- Fe2Ca2Ge2C (C2/m): PET-OMat-S (machine-learned potential) bulk modulus B_0 73 GPa
- BeCu2SiSe4 (I-42m), magnesium replacing copper, Δμ at the growth limit of lowest defect ΔH_f: r2SCAN with HSE06 band edges formation energy at the VBM for charge state +1 0.35 eV, formation energy at the VBM for charge state 0 2.00 eV, formation energy at the VBM for charge state -1 3.67 eV
- Rh2CoTeO8 (Cmmm): r2SCAN+U V_zz(Te) 2.35 ×10²¹ V/m², EFG asymmetry parameter η at the Te site 0.56
- C8H4F3N (P2_1/c), hydrogen vacancy, 4e (0.1, 0.15, 0.89): r2SCAN+rVV10 with HSE06 band edges no. of unpaired electrons for defect charge +1 0.00, no. of unpaired electrons for defect charge 0 1, no. of unpaired electrons for defect charge -1 0.00